MnFeCo2Ni4 (Pmm2, no. 25) by DFT-PBEsol (remark: another spin order may be lower) => total magnetic moment per formula unit 10.90 μB
LiCa2Ag2 (Immm) by DFT-PBEsol => total magnetic moment per formula unit 0.00 μB
CdMn2ZnS4 (Pm, no. 6) by DFT-PBE (remark: not the ground state) => total magnetic moment per formula unit 10.0 μB
Ti2Fe2RhPtAl2 (P-4m2, no. 115) by v2-sregTM (remark: doubtful) => total magnetic moment per formula unit 1.00 μB
GdMn2Si2 (I4/mmm, no. 139) by mBEEF (remark: another spin order may be lower) => total magnetic moment per formula unit 11.37 μB
CoCu (P-6m2) by PBE+SOC => total magnetic moment per formula unit 1.6 μB
BaMn2(PO4)2 (R-3, no. 148) by r2SCAN+U => total magnetic moment per formula unit 0.00 μB
LaIrAl4Si2 (P4/mmm, no. 123) by DFT-r2SCAN => total magnetic moment per formula unit 0.00 μB
CsAlMo2O8 (P-3m1, no. 164) by DFT-HSE06 => total magnetic moment per formula unit 0.00 μB
ScMoO4 (Pbcn) by r2SCAN0 => total magnetic moment per formula unit 0.00 μB
Co2Au2InSb (P-6m2, no. 187) by AM05 (remark: another spin order may be lower) => total magnetic moment per formula unit 0.91 μB
Gd2Sn2O7 (Fd-3m, no. 227) by DFT-r2SCAN => total magnetic moment per formula unit 0.00 μB
Ni7InAs2 (I4/mmm, no. 139) by DFT-r2SCAN => total magnetic moment per formula unit 0.00 μB
MnCo5Ni4 (Pmmm, no. 47) by DFT-PBEsol (remark: doubtful; another spin order may be lower) => total magnetic moment per formula unit 8.03 μB
HgSe (Pnma, no. 62) by r2SCAN+D4 => total magnetic moment per formula unit 0.00 μB
FeNi (Pm-3m) by DFT-PBEsol => total magnetic moment per formula unit 3.46 μB